DFT results

F5NaS in No. 62 by r²SCAN -> mean atomic volume 14.0 Å³/atom
GeSeTh in No. 139 by PBEsol + SOC -> plasma frequency 4.0 eV, rms electron speed at E_F 0.78 ×10⁶ m/s, ħω_ln 9.8 meV, root-mean-square phonon energy ħω_2 weighted by electron–phonon coupling 12 meV, product λ⟨ω²⟩ of electron-phonon coupling strength and mean-square phonon energy 71 meV², phonon energy at which the cumulative electron-phonon coupling λ(ω) reaches half its total 9.3 meV
Pd3S(111)/cubic SrZrO3(100) by r2SCAN+rVV10 (remark: this method failed a lab check: work of separation) -> ideal work of separation (W_sep) 1.47 J m⁻²
Sr2In2O5(100)/monoclinic Ga2O3(100) interface, coincidence cell 2 by r2SCAN+rVV10 with HSE06 band edges -> E_v(Sr2In2O5) - E_v(Ga2O3) 3.50 eV, E_c(Sr2In2O5) - E_c(Ga2O3) 1.63 eV
FeGeRhRu in No. 216 by PBEsol+SOC -> net magnetization 1.06 μ_B/atom
Pd2PtRu in No. 99 by HSE06 -> calculated energy band gap 0.00 eV
F3La in No. 185, conduction electrons by r2SCAN + SOC (remark: The electrons are so heavy that they may hop rather than move in bands, which the calculation assumes) -> highest power factor normalised by the relaxation time at 300 K 2.3 ×10¹⁰ W/(m K² s), highest power factor normalised by the relaxation time at 600 K 1.2 ×10¹⁰ W/(m K² s), highest power factor normalised by the relaxation time at 900 K 0.81 ×10¹⁰ W/(m K² s)
ScRu3B4 in Cmcm by r²SCAN -> mean Bader charge on scandium atoms 1.64 e, mean Bader charge on ruthenium atoms -0.24 e, mean Bader charge on boron atoms -0.23 e
Al14GaZn in No. 38 by r²SCAN -> CIELAB lightness 97, CIELAB a* (+ red, − green) 0.00, b* value 0.00, chroma (C*_ab) 0.00
GaIr4Si3Sr2 in No. 115 by r²SCAN -> stiffness matrix element C11 228 GPa, stiffness matrix element C12 115 GPa, stiffness matrix element C13 113 GPa, stiffness matrix element C33 203 GPa, stiffness matrix element C44 64.6 GPa, stiffness matrix element C66 77.4 GPa
Al4GaP5 in No. 44, phosphorus monovacancy (V_{P}), site 2b, x/a = 0, y/b = 0.5, z/c = 0.75 by HSE06 (remark: further charges may be stable) -> E(3+/+) - E_VBM 0.40 eV, E_CBM - E(3+/+) 1.87 eV, E(+/-) - E_VBM 1.60 eV, E_CBM - E(+/-) 0.67 eV
InS2Tl-III in No. 194 by HSE06 + SOC -> relaxation-time-normalized electrical conductivity of the undoped crystal parallel to the a axis at 600 K 0.0016 ×10¹⁸ per Ω m s, relaxation-time-normalized electrical conductivity of the undoped crystal parallel to the a axis at 900 K 0.042 ×10¹⁸ per Ω m s, intrinsic c-axis conductivity per unit relaxation time (σ_c/τ) at T = 600 K 0.0036 ×10¹⁸ per Ω m s, intrinsic c-axis conductivity per unit relaxation time (σ_c/τ) at T = 900 K 0.080 ×10¹⁸ per Ω m s
In12La4Ni in No. 229 by r²SCAN -> formation energy -0.57 eV atom⁻¹
Al3Mn4Si in No. 123, biaxially strained by +2.25% in the (001) plane by SCAN+rVV10 -> mean density of states in a window of roughly ±0.2 eV centred on E_F 0.690 states/eV per atom, spin polarization near E_F -40.32 %, highest spin magnetic moment among all atomic sites 2.972 Bohr magnetons
eriochalcite (Cl2CuH4O2), pressure: 5 GPa by r2SCAN+rVV10 -> highest spin magnetic moment among all atomic sites 0.663 Bohr magnetons
CaGaO(BO3) in Ccc2, Si on B's site, in the growth that favours it most by r2SCAN with HSE06 band edges -> formation energy (charge +1, Fermi level at VBM) -2.27 eV, formation energy (charge 0, Fermi level at VBM) 2.45 eV, formation energy (charge -1, Fermi level at VBM) 7.44 eV
AsGa, temperature: 300 K by r²SCAN -> third-order force as a percentage of the second-order force for classical thermal displacements 17, percent 4-phonon contribution to τ⁻¹ of heat-carrying phonons 10, percentage contribution of tunneling to thermal conductivity 0.00
ilmenite-type O3SnZn in No. 148, conduction electrons by HSE06 + SOC -> thermopower at 900 K for a doping level of 1e+18 cm⁻³ -454 uV/K, thermopower at 900 K for a doping level of 1e+19 cm⁻³ -260 uV/K, thermopower at 900 K for a doping level of 1e+20 cm⁻³ -99 uV/K
Co2MnSi(211) on La2SiO5(10-1) by r2SCAN+rVV10 with HSE06 band edges (remark: this method failed a lab check: a barrier's change between two metals on one substrate) -> Schottky barrier height for electrons 2.23 eV, Schottky barrier height for holes 4.01 eV
Cl2IU in No. 63 by r2SCAN+rVV10 -> conduction-band effective mass 1.30 m_0
P42/mnm IrO2(110) on Fm-3m BaO(100) by r2SCAN+rVV10 (remark: this method failed a lab check: work of separation) -> ideal work of separation (W_sep) 1.50 J m⁻²
PbS in No. 63 by r2SCAN+rVV10 -> energy above the ground-state hull 19 meV per atom, E_coh per atom 3.74 eV atom⁻¹, mass per unit volume 7.70 g/cc, formation energy with SOC -0.543 eV atom⁻¹; vs expt.: PbS (Fm-3m): cohesive energy = 574.2 kJ/mol, or 2.976 eV per atom (298 K), formation enthalpy = -100.4 kJ/mol (298 K); PbS (phase not stated): density = 7500 kg/m³ (cubic)
BaF5Y in No. 123 by r²SCAN -> number of 5p electrons per barium atom in filled states 5.9, barium 5p band centre (filled states only, valence band top at zero) -8.58 eV, number of 4d electrons per yttrium atom in filled states 0.9, yttrium 4d band centre (filled states only, valence band top at zero) -2.87 eV, number of 2p electrons per fluorine atom in filled states 5.7, fluorine 2p band centre (filled states only, valence band top at zero) -1.76 eV
Cl6Cs2Se in No. 225 by r2SCAN+rVV10 (remark: without LO-TO splitting) -> highest Γ-point phonon frequency 278 cm^-1
F3In in No. 167, (01-15) face by r²SCAN -> valence band maximum below the vacuum level 9.23 eV
In5Mg3Ru2 in No. 63 by r²SCAN -> mean atomic volume 21.9 Å³/atom
CdCuGaS3 in No. 8, conduction electrons by HSE06 + SOC -> thermopower at 900 K for a doping level of 1e+18 cm⁻³ -422 uV/K, thermopower at 900 K for a doping level of 1e+19 cm⁻³ -232 uV/K, thermopower at 900 K for a doping level of 1e+20 cm⁻³ -88 uV/K
Cu3SbSe4 in I-42m, Ir substituting for Sb, 1 in 4 by PET-OMat-S (machine-learned potential) -> energy of substitution 0.97 eV
BiC2InZr3 in No. 156 by r²SCAN -> mean atomic volume 18.5 Å³/atom
SrNiPuO6 in C2/c by r2SCAN+U -> main component V_zz of the EFG tensor at Sr -6.46 ×10²¹ V/m², EFG asymmetry parameter η at the Sr site 0.47, Sr quadrupolar coupling magnitude 47.6 MHz, highest Sr NQR frequency 7.80 MHz, main component V_zz of the EFG tensor at Ni -3.53 ×10²¹ V/m², EFG asymmetry parameter η at the Ni site 0.20
C6H11NO3S in No. 5 by HSE06 -> calculated E_g^dir 5.64 eV, calculated fundamental gap including spin–orbit effects 5.62 eV
Ba3Sn5 in No. 63 by r²SCAN -> K_0 32 GPa